With r2SCAN+rVV10, we obtain for non-crystalline Si0.69Al0.31OxNy (N/(N+O) = 0.65) (remark: a learned potential made the glass; this method failed its lab check; its conductivities tend to be low) a Allen-Feldman thermal conductivity at 300 K of 1.33 W/(m K) and a thermal diffusivity at 300 K of 0.619 mm²/s.
With r2SCAN+rVV10, we obtain for non-crystalline Si0.67Zr0.17Al0.09Ca0.07OxNy (N/(N+O) = 0.28) (remark: a learned potential made the glass; this method failed its lab check; its conductivities tend to be low) a Allen-Feldman thermal conductivity at 300 K of 0.894 W/(m K) and a thermal diffusivity at 300 K of 0.440 mm²/s.
Calculations on amorphous Ta59Al41 oxide with r2SCAN+rVV10 (remark: a learned potential made the glass; this method failed its lab check; its conductivities tend to be low) yield a Allen-Feldman thermal conductivity at 300 K of 0.722 W/(m K) and a thermal diffusivity at 300 K of 0.322 mm²/s.
Calculations on an amorphous solid of 7.7% H, 50.2% N, 42.1% Si by atoms, at 2.9 g/cm³ with r2SCAN+rVV10 (remark: a learned potential made the glass; this method failed its lab check; its conductivities tend to be low) yield a Allen-Feldman thermal conductivity at 300 K of 1.32 W/(m K) and a thermal diffusivity at 300 K of 0.635 mm²/s.
Calculations on non-crystalline S28Sb24Se22Te26 with r2SCAN+rVV10 (remark: a learned potential made the glass; this method failed its lab check; its conductivities tend to be low) yield a Allen-Feldman thermal conductivity at 300 K of 0.156 W/(m K) and a thermal diffusivity at 300 K of 0.121 mm²/s.
With r2SCAN+rVV10, we obtain for amorphous Si66H34 at 2.218 g/cm³ (remark: a learned potential made the glass; this method failed its lab check; its conductivities tend to be low) a Allen-Feldman thermal conductivity at 300 K of 0.581 W/(m K) and a thermal diffusivity at 300 K of 0.310 mm²/s.
Calculations on non-crystalline Sn0.58Ge0.28In0.14O1.93 with r2SCAN+rVV10 (remark: a learned potential made the glass; this method failed its lab check; its conductivities tend to be low) yield a Allen-Feldman thermal conductivity at 300 K of 0.719 W/(m K) and a thermal diffusivity at 300 K of 0.301 mm²/s.
Calculations on non-crystalline Ta0.8Ti0.2O2.4 with r2SCAN+rVV10 (remark: a learned potential made the glass; this method failed its lab check; its conductivities tend to be low) yield a Allen-Feldman thermal conductivity at 300 K of 0.687 W/(m K) and a thermal diffusivity at 300 K of 0.311 mm²/s.
Calculations on non-crystalline Ge47S32Se21 with r2SCAN+rVV10 (remark: a learned potential made the glass; this method failed its lab check; its conductivities tend to be low) yield a Allen-Feldman thermal conductivity at 300 K of 0.213 W/(m K) and a thermal diffusivity at 300 K of 0.141 mm²/s.